Calculated properties

Formula & Symmetry & Case & Method & Remark & Result \\
\hline
CdFr2Te2 & Ibam & - & PET-MAD-S 1.6 (machine-learned potential) & - & minimum optical phonon frequency ω_min at the Γ point (imaginary modes negative) 27.96 cm⁻¹ \\
Au6BSn2 & Fm-3m & - & r2SCAN+rVV10 & - & electronic density of states near the Fermi level (within about 0.2 eV) 0.296 states/eV per atom \\
Pd4TaTi & P4/mmm & - & r2SCAN & - & Ti 3d partial density of states at the Fermi level per eV per Ti atom 0.52; Ta 5d partial density of states at the Fermi level per eV per Ta atom 0.47; Pd 4d partial density of states at the Fermi level per eV per Pd atom 0.092 \\
Sn2Ir2Ca2B & C2/m & - & r2SCAN & - & B 2p electron count per atom (filled states) 2.5; occupied B 2p band center relative to the Fermi level -3.69 eV \\
Mn5Sc2B4 & Fmmm & - & r2SCAN & - & plasma frequency 2.61 eV; root-mean-square Fermi velocity 2.81 ×10⁵ m/s; resistivity–mean free path product (ρλ) 22.4 ×10⁻¹⁶ Ω m²; minimum plasma energy ħω_p 2.42 eV; largest principal value of ωp 2.73 eV; resistivity–mean free path product along the best axis 17.7 ×10⁻¹⁶ Ω m² \\
TiS2 & P42/mnm & at 6 GPa & r2SCAN & without LO-TO splitting & highest-frequency Γ mode without LO–TO splitting 438 cm⁻¹ \\
ZnPd2Sc3 & P4/mmm & - & r2SCAN & - & ρλ product along the least favorable axis 22.4 ×10⁻¹⁶ Ω m² \\
C14H10CdN12S2 & C2/c & - & r2SCAN+rVV10 & - & c-axis hole effective mass 3.8 m0; effective hole mass mh along the reciprocal axis a* 43 m0 \\
Li2NaICl6 & P1 & - & r2SCAN+rVV10 & - & density-of-states mass of conduction electrons 3.4 m0; electron effective density of states (Nc) at 300 K 1.6e+20 cm⁻³; energy of the next conduction band above the lowest one 0.11 eV; hole effective mass 3.7 m0; hole density-of-states effective mass 4.8 m0; hole effective density of states (Nv) at 300 K 2.6e+20 cm⁻³ \\
phi-Al10Mn3 & - & - & r2SCAN & - & Mn 3d electron count per atom (filled states) 6.0; occupied Mn 3d band center relative to the Fermi level -2.18 eV; Al 3p electron count per atom (filled states) 2.2; occupied Al 3p band center relative to the Fermi level -4.18 eV \\
MoWTe4 & R3m & - & evGW0@r2SCAN & - & calculated band gap 1.29 eV \\
SrZnAsxSb1−xF (x = 0.5) & P4/nmm & substitutionally disordered alloy & HSE06 & - & calculated SOC-corrected band gap 0.85 eV; calculated bandgap bowing coefficient b 0.14 eV \\
KBrO3 & R3m & - & r2SCAN & - & energy offset between the first and second valence bands 0.28 eV \\
BeNa2GeSe4 & I-4 & - & r2SCAN & - & static k value 9.4 \\
NiCo3Lu2 & P4332 & - & r2SCAN & - & largest site-resolved magnetic moment 1.45 μB; saturation magnetization 0.47 T; absolute DOS spin polarization at EF 34 %; energy of the lowest non-ferromagnetic order relative to the ferromagnetic state 40.4 meV per magnetic atom \\
La2CuIn3 & Pmm2 & - & r2SCAN & - & La 5d partial density of states at the Fermi level per eV per La atom 1.00; La 4f partial density of states at the Fermi level per eV per La atom 0.075; Cu 3d partial density of states at the Fermi level per eV per Cu atom 0.096; In 5s partial density of states at the Fermi level per eV per In atom 0.013; In 5p partial density of states at the Fermi level per eV per In atom 0.34 \\
Gd5O10Te2Cl3 & C2/m & - & r2SCAN & - & electron mass parallel to the b-axis 0.62 m0; effective mass of electrons at an angle of 4° to the crystallographic c axis 5.1 m0 \\
In(001) (I4/mmm)/Ga2AsP(100) (P-4m2) [zincblende (110)] interface & - & - & r2SCAN+rVV10 & - & shortest distance across the interface 2.59 Å; dipole potential step across the interface -0.76 eV \\
Ca2Mg17 & R-3m & - & r2SCAN & - & single-crystal elastic constant C11 69.4 GPa; single-crystal elastic constant C12 19.4 GPa; single-crystal elastic constant C13 16.3 GPa; single-crystal elastic constant C33 74.9 GPa; single-crystal elastic constant C44 21.9 GPa; single-crystal elastic constant C14 -0.9 GPa \\
Mg3Te2Se & Cc & free carriers (electrons) & r2SCAN+SOC & - & highest power factor normalised by the relaxation time at 300 K 8.1 ×10¹⁰ W/(m K² s); highest power factor normalised by the relaxation time at 600 K 25 ×10¹⁰ W/(m K² s); highest power factor normalised by the relaxation time at 900 K 42 ×10¹⁰ W/(m K² s) \\
Na2ScCO7P & P21/m & - & HSE06 & - & calculated direct gap Eg^dir 6.58 eV; calculated SOC-corrected band gap 6.55 eV \\
NbTiYO6 & P21/c & ion: Cu, by: interstitial, directions: 1 & r2SCAN (on a learned potential's structures, which DFT didn't relax again where its forces were small, with any size correction from that potential's own relaxations) & - & interstitial Cu migration barrier along the lowest-energy path 0.73 eV \\
Cu12Sb3AsS16 & Amm2 & - & r2SCAN+rVV10 & - & elongation of the equilibrium crystal habit 1.04; Wulff shape flatness 1.04; proportion of the equilibrium particle surface occupied by the dominant facet type 22 %; Wulff-averaged surface energy 0.50 J m⁻²; formation energy of a 5 nm nanoparticle -0.225 eV per atom; Wadell sphericity of the Wulff polyhedron 0.93 \\
Ag3P2O7 & Imma & - & r2SCAN & without LO-TO splitting & highest-frequency Γ mode without LO–TO splitting 1120 cm⁻¹ \\